First-principles data

Calculations on Ba3ZrTi2O9 (#164) with DFT-r2SCAN yield a V_zz at the Zr nucleus of -0.81 ×10²¹ V/m², a Zr-site field-gradient asymmetry parameter of 0.00, a magnitude of e²qQ/h at the Zr site of 3.46 MHz, a highest Zr NQR frequency of 1.04 MHz, a V_zz at the Ti nucleus of 0.101 ×10²¹ V/m² and a Ti-site field-gradient asymmetry parameter of 0.00.